Computed values

## rock salt CaSe [Fm-3m, cubic]
r2SCAN+rVV10 results
unit cell volume (Z = 4): 206.2 Å³
volume per atom: 25.78 Å³

## Pt4AuCu [P4/mmm]
PET-MAD-S 1.6 (machine-learned potential) results
unit cell volume (Z = 1): 90.61 Å³